Simulation summary

## LuTa3O9 (P21/m, No. 11)
r²SCAN results
conventional cell volume: 299.3 Å³
number of formula units Z: 2

## MoIrSiGe (Pmm2, No. 25)
r²SCAN results
conventional cell volume (12 atoms): 168.1 Å³

## InTiAl2Sb4 (I-4)
r²SCAN results
conventional cell volume: 504.7 Å³
number of atoms in the cell: 16

## Sr7Cu44As23 (Fm-3m, No. 225)
r²SCAN results
conventional cell volume (296 atoms): 4626 Å³

## Li31MnO8Cl16 (P4mm, No. 99)
r²SCAN results
conventional cell volume: 743.1 Å³
number of atoms in the cell: 56
volume per atom: 13.27 Å³

## B2 NiGa (Pm-3m)
revPBE results
conventional cell volume: 25.34 Å³
number of formula units Z: 1

## TiAl2Si (I-4m2, No. 119)
r²SCAN results
conventional cell volume: 117.0 Å³
number of formula units Z: 2

## MoReS4 (Pm, No. 6)
r²SCAN+D3(BJ)-ATM results
conventional cell volume (12 atoms): 217.8 Å³